Computed values

[DFT-r2SCAN] MgGaAl14 in Amm2: E_hull = 70 meV/atom, atomization energy per atom = 3.38 eV per atom, total density of states (TDOS) at EF = 0.37 per eV per atom, γ_bare = 14.1 mJ/(mol K²), ρ = 2.99 g cm⁻³
[DFT-r2SCAN] LiNiUS3 in P21/m: E_hull = 36 meV/atom, atomization energy per atom = 4.78 eV per atom, total density of states (TDOS) at EF = 0.27 per eV per atom, γ_bare = 3.84 mJ/(mol K²), ρ = 5.94 g cm⁻³, energy of formation including the spin-orbit interaction = -1.359 eV per atom
[DFT-r2SCAN] Ca2Cu4AuAs3 in P-4m2: E_hull = 48 meV/atom, atomization energy per atom = 3.72 eV per atom, total density of states (TDOS) at EF = 0.32 per eV per atom, γ_bare = 7.5 mJ/(mol K²), ρ = 7.10 g cm⁻³, energy of formation including the spin-orbit interaction = -0.546 eV per atom
[DFT-r2SCAN] Nb8Zn in I4/mmm: E_hull = 38 meV/atom, atomization energy per atom = 5.88 eV per atom, total density of states (TDOS) at EF = 0.95 per eV per atom, γ_bare = 20.16 mJ/(mol K²), ρ = 8.46 g cm⁻³
[DFT-r2SCAN] Nb2Co3Ge in P63/mmc: E_hull = 53 meV/atom, atomization energy per atom = 5.40 eV per atom, total density of states (TDOS) at EF = 0.63 per eV per atom, γ_bare = 8.88 mJ/(mol K²), ρ = 8.82 g cm⁻³
[DFT-r2SCAN] YAuZn4 in P-6m2: E_hull = 17 meV/atom, atomization energy per atom = 2.67 eV per atom, total density of states (TDOS) at EF = 0.33 per eV per atom, γ_bare = 4.68 mJ/(mol K²), ρ = 8.77 g cm⁻³, energy of formation including the spin-orbit interaction = -0.445 eV per atom
[DFT-r2SCAN] NdRu2B2 in Fddd: E_hull = 0.0 meV/atom, total density of states (TDOS) at EF = 0.39 per eV per atom, γ_bare = 4.55 mJ/(mol K²), ρ = 8.26 g cm⁻³
[r²SCAN+rVV10] SrSn2P2 in P-3m1: E_hull = 38 meV/atom, atomization energy per atom = 3.78 eV per atom, total density of states (TDOS) at EF = 0.016 per eV per atom, γ_bare = 0.20 mJ/(mol K²), ρ = 4.72 g cm⁻³, energy of formation including the spin-orbit interaction = -0.579 eV per atom
[DFT-r2SCAN] Ba7In2P2 in Cmmm: E_hull = 65 meV/atom, atomization energy per atom = 3.09 eV per atom, total density of states (TDOS) at EF = 0.49 per eV per atom, γ_bare = 12.6 mJ/(mol K²), ρ = 4.47 g cm⁻³
[DFT-r2SCAN] AgCu2O4 in I41/a: E_hull = 59 meV/atom, atomization energy per atom = 3.60 eV per atom, total density of states (TDOS) at EF = 0.44 per eV per atom, γ_bare = 7.21 mJ/(mol K²), ρ = 6.59 g cm⁻³
[DFT-r2SCAN] ScWB4 in P6/mmm: E_hull = 98 meV/atom, atomization energy per atom = 6.76 eV per atom, total density of states (TDOS) at EF = 0.26 per eV per atom, γ_bare = 3.72 mJ/(mol K²), ρ = 8.21 g cm⁻³, energy of formation including the spin-orbit interaction = -0.622 eV per atom
[DFT-r2SCAN] Cr4Co8Al3Ge in R-3m: E_hull = 50 meV/atom, atomization energy per atom = 4.33 eV per atom, total density of states (TDOS) at EF = 0.46 per eV per atom, γ_bare = 17.4 mJ/(mol K²), ρ = 7.59 g cm⁻³
[DFT-r2SCAN] CaPd7Au4 in P-1: E_hull = 21 meV/atom, atomization energy per atom = 3.96 eV per atom, total density of states (TDOS) at EF = 0.37 per eV per atom, γ_bare = 10.4 mJ/(mol K²), ρ = 13.26 g cm⁻³, energy of formation including the spin-orbit interaction = -0.261 eV per atom
[DFT-r2SCAN] La3ScIn2 in Ibam: E_hull = 53 meV/atom, atomization energy per atom = 3.88 eV per atom, total density of states (TDOS) at EF = 0.59 per eV per atom, γ_bare = 8.28 mJ/(mol K²), ρ = 5.89 g cm⁻³
[DFT-r2SCAN] CrNiPt2 in I4/mmm: E_hull = 15 meV/atom, atomization energy per atom = 5.18 eV per atom, total density of states (TDOS) at EF = 0.94 per eV per atom, γ_bare = 8.80 mJ/(mol K²), ρ = 15.19 g cm⁻³, energy of formation including the spin-orbit interaction = -0.291 eV per atom
[DFT-r2SCAN] Ni2Cu3Zn2 in P-1: E_hull = 63 meV/atom, atomization energy per atom = 3.50 eV per atom, total density of states (TDOS) at EF = 0.46 per eV per atom, γ_bare = 7.56 mJ/(mol K²), ρ = 9.00 g cm⁻³
[DFT-r2SCAN] LaRhGe in I41md: E_hull = 22 meV/atom, atomization energy per atom = 5.38 eV per atom, total density of states (TDOS) at EF = 0.55 per eV per atom, γ_bare = 3.87 mJ/(mol K²), ρ = 7.69 g cm⁻³
[DFT-r2SCAN] Y4Ag3Al in P4/mmm: E_hull = 6 meV/atom, atomization energy per atom = 3.94 eV per atom, total density of states (TDOS) at EF = 0.65 per eV per atom, γ_bare = 12.24 mJ/(mol K²), ρ = 6.16 g cm⁻³
[r²SCAN+rVV10] HgSbAs in C2/m: E_hull = 117 meV/atom, atomization energy per atom = 2.09 eV per atom, total density of states (TDOS) at EF = 0.32 per eV per atom, γ_bare = 2.22 mJ/(mol K²), ρ = 8.20 g cm⁻³, energy of formation including the spin-orbit interaction = 0.113 eV per atom
[DFT-r2SCAN] Ba2Pd6PtP in C2/m: E_hull = 41 meV/atom, atomization energy per atom = 4.41 eV per atom, total density of states (TDOS) at EF = 0.41 per eV per atom, γ_bare = 9.7 mJ/(mol K²), ρ = 8.91 g cm⁻³, energy of formation including the spin-orbit interaction = -0.624 eV per atom
[DFT-r2SCAN] Co4Zn5 in I4/mmm: E_hull = 66 meV/atom, atomization energy per atom = 2.92 eV per atom, total density of states (TDOS) at EF = 0.42 per eV per atom, γ_bare = 9.00 mJ/(mol K²), ρ = 8.46 g cm⁻³
[DFT-r2SCAN] SrCa2LaCu in P4/mmm: E_hull = 92 meV/atom, atomization energy per atom = 2.73 eV per atom, total density of states (TDOS) at EF = 1.15 per eV per atom, γ_bare = 13.50 mJ/(mol K²), ρ = 3.18 g cm⁻³
[DFT-r2SCAN] Y5GaAl4 in P4/mmm: E_hull = 60 meV/atom, atomization energy per atom = 4.26 eV per atom, total density of states (TDOS) at EF = 0.34 per eV per atom, γ_bare = 7.9 mJ/(mol K²), ρ = 4.44 g cm⁻³
[DFT-r2SCAN] Ni4InSb12 in Im-3: E_hull = 62 meV/atom, atomization energy per atom = 3.14 eV per atom, total density of states (TDOS) at EF = 0.54 per eV per atom, γ_bare = 21.4 mJ/(mol K²), ρ = 7.59 g cm⁻³, energy of formation including the spin-orbit interaction = -0.100 eV per atom
[r²SCAN+rVV10] K2BaHgAs2 in Pmc21: E_hull = 14 meV/atom, atomization energy per atom = 2.58 eV per atom, total density of states (TDOS) at EF = 0.012 per eV per atom, γ_bare = 0.18 mJ/(mol K²), ρ = 5.05 g cm⁻³, energy of formation including the spin-orbit interaction = -0.773 eV per atom
[DFT-r2SCAN] Ru3RhAl4 in I4/mmm: E_hull = 3 meV/atom, atomization energy per atom = 5.69 eV per atom, total density of states (TDOS) at EF = 0.54 per eV per atom, γ_bare = 10.24 mJ/(mol K²), ρ = 8.07 g cm⁻³
[r²SCAN+rVV10] Co3RhSe8 in C2/m: E_hull = 68 meV/atom, atomization energy per atom = 3.87 eV per atom, total density of states (TDOS) at EF = 0.62 per eV per atom, γ_bare = 17.5 mJ/(mol K²), ρ = 6.94 g cm⁻³
[DFT-r2SCAN] Sc12AgIn3 in P4/mmm: E_hull = 46 meV/atom, atomization energy per atom = 3.93 eV per atom, total density of states (TDOS) at EF = 0.80 per eV per atom, γ_bare = 30.1 mJ/(mol K²), ρ = 4.51 g cm⁻³
[DFT-r2SCAN] MnRhSi in P-62m: E_hull = 0.0 meV/atom, atomization energy per atom = 5.17 eV per atom, total density of states (TDOS) at EF = 0.25 per eV per atom, γ_bare = 1.77 mJ/(mol K²), ρ = 7.45 g cm⁻³
[DFT-r2SCAN] Ni3IrGa in P21/c: E_hull = 56 meV/atom, atomization energy per atom = 4.95 eV per atom, total density of states (TDOS) at EF = 0.79 per eV per atom, γ_bare = 9.25 mJ/(mol K²), ρ = 12.17 g cm⁻³, energy of formation including the spin-orbit interaction = -0.170 eV per atom
[DFT-r2SCAN] La6GaSn in P4/mmm: E_hull = 47 meV/atom, atomization energy per atom = 4.14 eV per atom, total density of states (TDOS) at EF = 1.16 per eV per atom, γ_bare = 21.92 mJ/(mol K²), ρ = 6.79 g cm⁻³, energy of formation including the spin-orbit interaction = -0.431 eV per atom
[DFT-r2SCAN] SrCa2Rh in Cmcm: E_hull = 26 meV/atom, atomization energy per atom = 3.11 eV per atom, total density of states (TDOS) at EF = 0.59 per eV per atom, γ_bare = 5.52 mJ/(mol K²), ρ = 3.50 g cm⁻³